Computed values

At the r²SCAN+rVV10 level, Hf0.61Ba0.39O0.74N0.58 glass (remark: a learned potential made the glass; this method failed its lab check; its conductivities tend to be low) shows a thermal conductivity at 600 K from Allen-Feldman theory of 0.630 W/m·K. At the r²SCAN+rVV10 with HSE06 band edges level, Al(100) (Fm-3m)/AgGaSe2(110) (I-42d) (remark: this method failed a lab check: a barrier's change between two metals on one substrate) shows an n-SBH of 0.214 eV and a p-SBH of 1.17 eV. Experiment gives Al on AgGaSe2 a Schottky barrier for electrons of 0.6 eV (effective, ideality factor 5, I/V). According to r2SCAN meta-GGA, Co3NiAs12 (R-3) has an elastic stiffness C11 of 227 GPa, an elastic stiffness C12 of 59.8 GPa, an elastic stiffness C13 of 64.6 GPa, an elastic stiffness C33 of 225 GPa, an elastic stiffness C44 of 88.9 GPa and an elastic stiffness C14 of -9.0 GPa. According to r2SCAN meta-GGA, a pair made of Cl replacing O and Ti replacing Ga in monoclinic Ga2O3 has an association energy (positive = bound) for Cl_{O}^{+1} + Ti_{Ga}^{+1} -> (Cl_{O}-Ti_{Ga})^{+2} of -0.64 eV and an association energy (positive = bound) for Cl_{O}^{+1} + Ti_{Ga}^{0} -> (Cl_{O}-Ti_{Ga})^{+1} of -0.02 eV. At the HSE06 hybrid DFT level, Cs2Li4BiSb (Pmm2) shows a calculated Eg of 1.16 eV. According to r²SCAN with the coupling to phonons, Sc2Hf3N4 (P-3m1) has an electronic heat capacity coefficient γel (r2SCAN functional) of 10.03 mJ/(mol K²). At the r2SCAN meta-GGA level, YGe3 (Cmcm) shows a root-mean-square displacement of yttrium atoms along a at 298 K of 0.072 angstrom, an rms vibrational amplitude of Y in the b direction at 298 K of 0.076 angstrom, an rms displacement of Y along c at 298 K of 0.072 angstrom, a root-mean-square displacement of germanium atoms along a at 298 K of 0.098 angstrom, an rms vibrational amplitude of Ge in the b direction at 298 K of 0.086 angstrom and an rms displacement of Ge along c at 298 K of 0.092 angstrom. At the r2SCAN meta-GGA level, BeW2CN2 (R3m) shows a formation energy per atom of -0.64 eV/atom. At the r²SCAN+rVV10 level, SnO2(100) (P42/mnm)/Ge(110) (Fd-3m) shows a work of separation W_sep of 1.56 J m⁻², a shortest interfacial contact distance of 1.82 angstrom and an interface dipole barrier of 1.07 eV. At the r2SCAN meta-GGA level, Na3Tl5 (I4/mmm) shows a ρλ along the worst axis of 17.8 ×10⁻¹⁶ Ω m². At the r2SCAN meta-GGA level, La2Cu4AlGe3 (P-4m2) shows a B0 of 100 GPa. At the r2SCAN meta-GGA level, Cu8Au2Ga (P-1) shows an unscreened plasma frequency of 7.49 eV, a root-mean-square Fermi velocity of 9.83 ×10⁵ m/s, a ρ0λ product of 8.88 ×10⁻¹⁶ Ω m², a smallest principal plasma frequency of 7.09 eV, a maximum Drude plasma frequency of 7.80 eV and a product of bulk resistivity and mean free path (ρ0λ) along the optimal axis of 8.06 ×10⁻¹⁶ Ω m². According to r2SCAN meta-GGA, GdNi2Ga (Pnma) has a formation energy per atom of -0.48 eV/atom. According to r2SCAN meta-GGA, LaY4Se5 (C2/m) has a La 5d PDOS per atom integrated over occupied states of 2.3, a La 4f PDOS per atom integrated over occupied states of 0.2, a centre of gravity of the occupied La 4f states with respect to the Fermi energy of -2.16 eV, an Y 4d PDOS per atom integrated over occupied states of 2.1, a Se 4p PDOS per atom integrated over occupied states of 4.6 and a centre of gravity of the occupied Se 4p states with respect to the Fermi energy of -5.11 eV. According to r2SCAN meta-GGA, Sc4Cu2AgAl (R-3m) has an elastic stiffness C11 of 150 GPa, an elastic stiffness C12 of 64.6 GPa, an elastic stiffness C13 of 55.1 GPa, an elastic stiffness C33 of 155 GPa, an elastic stiffness C44 of 38.0 GPa and an elastic stiffness C14 of -17.6 GPa. At the HSE06 hybrid DFT level, a ZrAu(101) slab (P4/nmm) (12.2 Å slab) (remark: doubtful: it includes the strain energy of another functional's geometry) shows a surface energy γ of 1.99 J m⁻². At the r2SCAN meta-GGA level, Y3Co2Zn4 (C2/m) shows an Y-4d N(EF) per eV per Y atom of 0.62, a Co-3d N(EF) per eV per Co atom of 0.54 and a Zn-3d N(EF) per eV per Zn atom of 0.009. According to r2SCAN meta-GGA, Ca2GdTaO6 (Pc) has an atomic volume of 13.2 Å3/atom. According to r²SCAN+rVV10, Rb2PbUTe4 (P2/m) has an average Bader charge of Rb of 0.78 e, an average Bader charge of Pb of 0.80 e, an average Bader charge of U of 1.81 e and an average Bader charge of Te of -1.04 e. According to HSE06 hybrid DFT, Nb2RuMo (P4/mmm) (remark: doubtful: it includes the strain energy of another functional's geometry) has a formation energy per atom of -0.37 eV/atom. According to r²SCAN+U, LiCoF4 (P21/c) has an energy above the hull (EAH) of 0.0 meV per atom and a ρ of 3.68 g cm⁻³. According to r2SCAN meta-GGA, SrRh2H7 (Cmmm) has a strontium electric field gradient (Vzz) of -4.08 ×10²¹ V/m², a ηQ(Sr) of 0.09, an abs(CQ) for Sr of 30.1 MHz, a maximum strontium nuclear quadrupole resonance (NQR) frequency of 5.01 MHz, a rhodium electric field gradient (Vzz) of -3.75 ×10²¹ V/m² and a ηQ(Rh) of 0.38. According to r²SCAN+rVV10, the (001) surface of Ba3Ge2N2 (P21/m) (ending in BaGe over BaGe) has an E_vac − EF of 2.80 eV. At the r²SCAN and r²SCAN+rVV10 level, Cs2HgSe2 (Pbam) shows an εs of 6.6. At the r2SCAN meta-GGA level, ThSi2 (I41/amd) shows an unscreened plasma frequency of 5.83 eV, a root-mean-square Fermi velocity of 6.40 ×10⁵ m/s, a ρ0λ product of 9.96 ×10⁻¹⁶ Ω m², a smallest principal plasma frequency of 5.48 eV, a maximum Drude plasma frequency of 6.47 eV and a product of bulk resistivity and mean free path (ρ0λ) along the optimal axis of 8.16 ×10⁻¹⁶ Ω m². At the r²SCAN with HSE06 band edges level, Nd replacing Ca in Ba2CaF6 (Immm) (under the most favorable growth conditions for the defect) (remark: further charges may be stable) shows a formation energy (EF = Eg/2) of -2.83 eV. At the r2SCAN meta-GGA level, La7Ni5In6Ge3 (P-6) (remark: metallic, and in good metals electrons carry most of the heat) shows a Pugh's ratio B/G of 2.18, a compressional wave velocity of 4.01 km s⁻¹, a vt of 2.14 km s⁻¹, a Debye sound velocity vD of 2.39 km s⁻¹, a ΘD of 250 K and a κL,min of 0.57 W/m·K. At the r2SCAN meta-GGA level, WB2O5 (P21/c) shows a calculated Eg of 0.47 eV. At the r²SCAN+rVV10 level, Sr3GeS4 (Pmn21) shows a minimum Ge–S interatomic distance of 2.39 angstrom and a minimum Sr–S interatomic distance of 2.97 angstrom. At the r²SCAN+rVV10 level, Cs2BeGeSe4 (Fddd) shows an energy separation between the two highest valence bands of 0.00 eV. At the r²SCAN+rVV10 level, PdZrTe2 (P3m1) shows a formation energy per atom of -0.88 eV/atom. At the r²SCAN+rVV10 level, Cu3SI (Pnma) shows a modulus of elasticity in shear of 21 GPa and a tensile modulus of 57 GPa.